{"formula": "HfSi4W", "sg": "F222", "xc": "DFT-LDA", "cell volume (24 atoms) [Å³]": 343.9, "volume per atom [Å³]": 14.33}
{"formula": "NNaPd", "sg": "P4/mmm", "xc": "r²SCAN+rVV10", "cell volume [Å³]": 46.53, "number of formula units Z": 1}
{"formula": "As2B7N2P3", "sg": "R3m", "xc": "r²SCAN", "cell volume (hexagonal axes) [Å³]": 448.1, "number of atoms in the cell": 42}
{"formula": "HfMnZn", "sg": "Ama2", "xc": "RPBE", "remark": "doubtful", "cell volume (24 atoms) [Å³]": 394.9}
{"formula": "N2ScY", "sg": "P4/nmm", "xc": "MACE-MPA-0 (machine-learned potential)", "cell volume (8 atoms) [Å³]": 106.2, "volume per atom [Å³]": 13.27}
{"formula": "SrSbAs", "sg": "P3m1", "xc": "AM05", "cell volume [Å³]": 87.37, "number of formula units Z": 1}
{"formula": "Hf2Ni2Sn", "sg": "P42/mnm", "xc": "GGA-PBEsol", "cell volume [Å³]": 326.6, "number of formula units Z": 4}
{"formula": "CaLiNbO6Sn", "sg": "F-43m", "xc": "GGA-PBEsol", "cell volume [Å³]": 502.2, "number of atoms in the cell": 40}
{"formula": "S5TeW2Zr", "sg": "P3m1", "xc": "r²SCAN+D3(BJ)", "cell volume (Z = 1) [Å³]": 183.7, "volume per atom [Å³]": 20.42}
{"formula": "Si11Sn", "sg": "P3m1", "xc": "GGA-PBEsol", "cell volume [Å³]": 253.0, "number of formula units Z": 1}
{"formula": "Hf3Ru", "sg": "Pm-3n", "xc": "DFT-LDA", "cell volume [Å³]": 145.2, "number of formula units Z": 2, "volume per atom [Å³]": 18.15}
{"formula": "CaO5Sc2Y", "sg": "Cmcm", "xc": "GGA-PBE", "cell volume (36 atoms) [Å³]": 452.9}